{"compound": "CoPt", "space_group": "I41/amd", "method": "DFT-r2SCAN", "energy above the convex hull [meV atom⁻¹]": 43, "E_coh per atom [eV/atom]": 5.30, "density of states at the Fermi level [per eV per atom]": 0.70, "band-structure Sommerfeld coefficient γ_band [mJ/(mol K²)]": 3.30, "density [g cm⁻³]": 15.78, "spin-orbit-corrected formation energy per atom [eV/atom]": -0.086, "lab value": "CoPt (P4/mmm): density 15.7 g/cm³ (permanent-magnet alloy, 76.7 wt% Pt), formation enthalpy -26.8 kJ/mol (ordered)"}
{"compound": "NiRhCu4", "space_group": "P4/mmm", "method": "DFT-r2SCAN", "energy above the convex hull [meV atom⁻¹]": 58, "E_coh per atom [eV/atom]": 4.22, "density of states at the Fermi level [per eV per atom]": 0.63, "band-structure Sommerfeld coefficient γ_band [mJ/(mol K²)]": 8.94, "density [g cm⁻³]": 9.80}
{"compound": "AlMnZr2", "space_group": "P4/mmm, tetragonal", "method": "DFT-r2SCAN", "energy above the convex hull [meV atom⁻¹]": 103, "E_coh per atom [eV/atom]": 4.81, "density of states at the Fermi level [per eV per atom]": 0.55, "band-structure Sommerfeld coefficient γ_band [mJ/(mol K²)]": 5.24, "density [g cm⁻³]": 5.73}
{"compound": "Ir6Nb3Zr", "space_group": "P21/m, monoclinic", "method": "DFT-r2SCAN", "energy above the convex hull [meV atom⁻¹]": 47, "E_coh per atom [eV/atom]": 7.43, "density of states at the Fermi level [per eV per atom]": 0.56, "band-structure Sommerfeld coefficient γ_band [mJ/(mol K²)]": 13.1, "density [g cm⁻³]": 16, "spin-orbit-corrected formation energy per atom [eV/atom]": -0.653}
{"compound": "Al4ZnNi2Hf", "space_group": "I4/mmm, tetragonal", "method": "DFT-r2SCAN", "energy above the convex hull [meV atom⁻¹]": 41, "E_coh per atom [eV/atom]": 4.47, "density of states at the Fermi level [per eV per atom]": 0.38, "band-structure Sommerfeld coefficient γ_band [mJ/(mol K²)]": 7.20, "density [g cm⁻³]": 6.86, "spin-orbit-corrected formation energy per atom [eV/atom]": -0.530}
{"compound": "SnRhSr", "space_group": "C2/m, monoclinic", "method": "DFT-r2SCAN", "energy above the convex hull [meV atom⁻¹]": 30, "E_coh per atom [eV/atom]": 4.17, "density of states at the Fermi level [per eV per atom]": 0.41, "band-structure Sommerfeld coefficient γ_band [mJ/(mol K²)]": 2.88, "density [g cm⁻³]": 6.53, "spin-orbit-corrected formation energy per atom [eV/atom]": -0.666}
{"compound": "Au5Ag6Sb", "space_group": "C2/m, monoclinic", "method": "DFT-r2SCAN", "energy above the convex hull [meV atom⁻¹]": 64, "E_coh per atom [eV/atom]": 3.08, "density of states at the Fermi level [per eV per atom]": 0.30, "band-structure Sommerfeld coefficient γ_band [mJ/(mol K²)]": 8.5, "density [g cm⁻³]": 13.47, "spin-orbit-corrected formation energy per atom [eV/atom]": -0.003}
{"compound": "Cu2O", "space_group": "P21/m", "method": "DFT-r2SCAN", "energy above the convex hull [meV atom⁻¹]": 162, "E_coh per atom [eV/atom]": 3.89, "density of states at the Fermi level [per eV per atom]": 0.014, "band-structure Sommerfeld coefficient γ_band [mJ/(mol K²)]": 0.09, "density [g cm⁻³]": 6.35, "lab value": "Cu2O (Pn-3m): cohesive energy 3.77 eV per atom (heats of formation); Cu2O (cubic, Pn-3m): density 6 g/cm³"}